Simulation summary

crystal; symmetry; system; theory; remark; result
tetragonal Ir-Pd-In-Ga compound Ir₄Pd₂In₅Ga; I4/mmm; -; r2SCAN; -; computed energy band gap 0.00 eV
monoclinic Fe₂PO₄Cl; C2/c; -; r2SCAN+U; -; "m_h* (∥ b) 22 mₑ; hole effective mass at 14° from the a axis 46 mₑ"
rhombohedral europium technetium oxide Eu₃TcO₆; R3̄; -; r2SCAN; -; electronic density of states at the Fermi level N(E_F) 1.09 per eV per atom
monoclinic SiSe₂; P2₁/c; Si self-interstitial, growth conditions giving the lowest defect formation energy; r2SCAN+rVV10 with HSE06 band edges; -; formation energy for E_F in the middle of the band gap 2.28 eV
BaNi2In2; C2/m; -; r2SCAN; -; "principal EFG component V_zz at the Ba site -7.76 ×10²¹ V/m²; asymmetry parameter of the electric field gradient at Ba 0.40; Ba quadrupolar coupling constant C_Q (absolute value) 44.3 MHz; highest-frequency Ba NQR line 22.7 MHz; principal EFG component V_zz at the Ni site 2.85 ×10²¹ V/m²; asymmetry parameter of the electric field gradient at Ni 0.29"
tetragonal manganese chromium fluoride Mn₂CrF₆; P4₂/mnm; -; HSE06; -; computed direct gap E_g^dir 3.24 eV
tetragonal calcium rhodium iridium arsenide Ca₂Rh₃IrAs₄; P4̄m2; -; r2SCAN; -; "imaginary part of the interband dielectric function at 0.5 eV 61; imaginary part of the interband dielectric function at 0.75 eV 45; imaginary part of the interband dielectric function at 1 eV 29; imaginary part of the interband dielectric function at 1.25 eV 24; imaginary part of the interband dielectric function at 1.5 eV 22; imaginary part of the interband dielectric function at 2 eV 13"
Ta2WVS8; Imm2; at 1.5 GPa; r2SCAN+D3(BJ); -; "lattice parameter along the a axis 3.235 angstrom; b-axis lattice constant 23.87 angstrom; c-axis lattice parameter 5.609 angstrom; theoretical density 6.543 g cm⁻³; average distance from each atom to its closest neighbor 2.408 angstrom; minimum distance from W to its nearest neighbors 2.390 angstrom"
rhombohedral Sn₃TeSe₈; R3̄m; ultrathin sheet, layer count 1; sX-LDA; -; computed minimum direct band gap 1.335 eV
orthorhombic Mg₂BO₃F; Pnma; F self-interstitial; r2SCAN with HSE06 band edges; further charges may be stable; "charge-state transition level (0/−) referenced to the VBM 2.53 eV; charge-state transition level (0/−) under the CBM 4.01 eV"
monoclinic calcium cadmium phosphide Ca₃Cd₂P₄; C2/m; -; r2SCAN; -; ΔH_f -0.92 eV atom⁻¹
rhombohedral scandium indium titanium sulfide Sc₃In₃TiS₈; R3̄m; -; r2SCAN; -; computed energy band gap 0.00 eV
tetragonal Ba₂GeSb₄S₁₀; P4₂/mbc; Ge vacancy, growth conditions giving the lowest defect formation energy; r2SCAN+rVV10 with HSE06 band edges; -; formation energy for E_F in the middle of the band gap 0.97 eV
orthorhombic Pd-Ga-Al compound Pd₈GaAl₂; Immm; -; r2SCAN; -; "number of 3p electrons per aluminum atom in filled states 2.0; occupied Al 3p band centre relative to E_F -3.66 eV"
rhombohedral Ba-Pt-Cu-Ga compound Ba₂PtCu₆Ga; R3̄m; -; r2SCAN; -; ΔH_f -0.20 eV atom⁻¹
a-(SiO₂)₀.₈₀₂(La₂O₃)₀.₁₉₈; -; -; a learned potential; -; "mass per unit volume 3.705 g cm⁻³; number of atoms per unit volume 67.283 atoms/nm³; average cation coordination 4.992"
tetragonal silver tin selenide AgSn₂Se₄; I4̄; -; r2SCAN+rVV10; -; "mean Bader effective charge Q_B of Ag 0.29 e; mean Bader effective charge Q_B of Sn 1.10 e; mean Bader effective charge Q_B of Se -0.62 e"
orthorhombic Hf-Zn compound HfZn₃; Cmcm; -; r2SCAN; -; electronic density of states at the Fermi level N(E_F) 0.34 per eV per atom
a-(SiO₂)₀.₆₀₇(GeO₂)₀.₃₄₆(B₂O₃)₀.₀₄₇; -; -; r2SCAN with HSE06's shift; a learned potential made the glass; "computed Tauc optical gap 5.870 eV; index of refraction (n) for 633 nm light 1.506"
trigonal Rb₆Te₂SeS; P3; -; r2SCAN; -; computed minimum direct band gap 2.124 eV
zincblende InP; -; P–C defect pair (P(In)–C(P)); HSE06; -; "pairing energy for (C(P)–P(In))[+] from C(P)[−] + P(In)[2+] (positive = bound) 0.92 eV; pairing energy for (C(P)–P(In))[0] from C(P)[−] + P(In)[+] (positive = bound) 0.62 eV; pairing energy for (C(P)–P(In))[−] from C(P)[−] + P(In)[0] (positive = bound) 0.39 eV"
monoclinic strontium palladium oxide Sr₂Pd₃O₈; C2/m; -; r2SCAN; -; "energy above hull (E_hull) 0.0 meV per atom; energy of cohesion 4.36 eV atom⁻¹; theoretical density 5.76 g cm⁻³"
monoclinic MgGd₂SiO₆; P2₁/c; temperature: 300; Boltzmann equation in r2SCAN; without scattering by spins; "r²SCAN-calculated mean κ_ph at 300 K 7.8 W/(m K); lowest principal lattice thermal conductivity at 300 K from the phonon Boltzmann equation with r2SCAN force constants 6.48 W/(m K); anisotropy factor κ_lat(max)/κ_lat(min) at T = 300 K from the BTE with the r2SCAN meta-GGA 1.35"
tetragonal Ag₂Ba₂TeSF₂; P4mm; -; r2SCAN; -; "S quadrupolar coupling constant C_Q (absolute value) 0.389 MHz; highest-frequency S NQR line 0.195 MHz; principal EFG component V_zz at the F site -0.37 ×10²¹ V/m²; asymmetry parameter of the electric field gradient at F 0.28"
orthorhombic WO₃; Pbcn; Cl replacing O, crystallographic site 8d, x/a = 0.22, y/b = 0.49, z/c = 0.01; r2SCAN with HSE06 band edges; further charges may be stable; "charge-state transition level (+/0) referenced to the VBM 2.88 eV; charge-state transition level (+/0) under the CBM 0.00 eV"
a-O₆₆.₆₇Ti₃₃.₃₃; -; Rh replacing Ti, site-to-site average; HSE06; "this method missed its lab check; a learned potential made the glass; only 2 of 6 sites gave a value"; "vertical transition level (-1 → -2) relative to the valence band maximum 3.88 eV; unrelaxed charge transition level, energy below E_CBM, -1 → -2 in the -1 geometry 0.37 eV; vertical transition level (-2 → -3) relative to the valence band maximum 4.15 eV; unrelaxed charge transition level, energy below E_CBM, -2 → -3 in the -2 geometry 0.06 eV"
CuGeO₃; -; neutral Ge vacancy in a sheet, supercell size: 30 atoms, reference: pure elements; MACE-MPA-0 (machine-learned potential); not the ground state; E_f 6.57 eV
CsPbPO4; Pnma; -; r2SCAN; -; "a-axis hole effective mass 1.5 mₑ; m_h* (∥ b) 3.3 mₑ"
trigonal calcium tin iridium oxide CaSnIrO₆; P3̄1c; evaluated at temperature T = 300 K; r2SCAN; -; "median mean free path (MFP) of heat-conducting phonons 34 nm; median group velocity of heat-carrying phonons 2.5 km s⁻¹; κ-weighted median phonon relaxation time 13 ps"
hexagonal BN; P6̄m2; evaluated at temperature T = 300 K; r2SCAN+rVV10; -; "50% thermal conductivity accumulation frequency 253 cm-1; 90% thermal conductivity accumulation frequency 706 cm-1"
hexagonal Ca-Cu-Sn compound Ca₃Cu₈Sn₄; P6₃mc; -; r2SCAN; -; electronic density of states at the Fermi level N(E_F) 0.37 per eV per atom
orthorhombic yttrium rhodium telluride Y₇Rh₂Te₂; Imm2; -; r2SCAN; -; "Re(ε) at 633 nm -0.18; imaginary permittivity ε″ at 633 nm 11"